DFT results

r²SCAN run on HfPt6Zn5 (Cmmm) finished: electrons per atom (filled shells, Hf 5d) = 3.1, band centre from the Fermi level (filled shells, Hf 5d) = -4.02 eV, electrons per atom (filled shells, Pt 5d) = 9.2, band centre from the Fermi level (filled shells, Pt 5d) = -3.79 eV, electrons per atom (filled shells, Zn 3d) = 10, band centre from the Fermi level (filled shells, Zn 3d) = -7.65 eV
PET-MAD-S 1.6+D3(BJ) (machine-learned potential) run on ZnCd2Hg3Te6 (P3m1) finished: lowest optical phonon at the zone centre (negative if imaginary) = 13.36 cm⁻¹, mean lattice thermal conductivity at 300 K = 1.140 W/(m K), lattice thermal conductivity across the c axis at 300 K = 1.187 W/(m K), lattice thermal conductivity along the c axis at 300 K = 1.047 W/(m K), mean lattice thermal conductivity at 300 K with a single isotope of each element = 1.147 W/(m K)
HSE06+SOC run on BaCu2S2 (Pnma), negative charge carriers (e⁻) finished: highest power factor over relaxation time (300 K) = 8.5 ×10¹⁰ W/(m K² s), highest power factor over relaxation time (600 K) = 22 ×10¹⁰ W/(m K² s), highest power factor over relaxation time (900 K) = 35 ×10¹⁰ W/(m K² s)
r2SCAN+U ΔSCF, scaled to measurement run on Ba3SbBO3 (P63/mmc) finished: estimated energy of Ce³⁺'s lowest 4f-5d absorption = 2.58 eV
PET-OMAD-S+D3(BJ) (machine-learned potential) run on Ga6Se5S (P3m1), uniaxially strained by +1.6% along [1-100] finished: lowest optical phonon at the zone centre (negative if imaginary) = 20.13 cm⁻¹
r2SCAN+SOC run on Ca2Bi2O2Se3 (C2/m) (remark: The undoped crystal's own electrons and holes change the coefficient by 10 μV/K or more up to 10¹⁸ per cm³ at 900 K, and the second set's often at heavier doping and lower temperature too. Those values hang on the gap, and on giving electrons and holes the same relaxation time. r2SCAN usually makes a gap too narrow. HSE06 gives these bands a gap of 0.97 eV) finished: undoped conductivity over relaxation time (best conducting, 600 K) = 0.0053 ×10¹⁸ per Ω m s, undoped conductivity over relaxation time (best conducting, 900 K) = 0.13 ×10¹⁸ per Ω m s, undoped conductivity over relaxation time (second, 600 K) = 0.0042 ×10¹⁸ per Ω m s, undoped conductivity over relaxation time (second, 900 K) = 0.11 ×10¹⁸ per Ω m s, undoped conductivity over relaxation time (third, 600 K) = 0.00064 ×10¹⁸ per Ω m s, undoped conductivity over relaxation time (third, 900 K) = 0.017 ×10¹⁸ per Ω m s
r²SCAN run on Ti4In3Al (P4/mmm) finished: field gradient Vzz (Al) = -2.49 ×10²¹ V/m², field gradient's asymmetry (Al) = 0.04, quadrupole coupling size (Al) = 8.81 MHz, highest NQR line (Al) = 2.64 MHz
GGA-PBEsol run on La4Se3S3 (Pmc21) (remark: without LO-TO splitting) finished: top optical phonon = 274 cm-1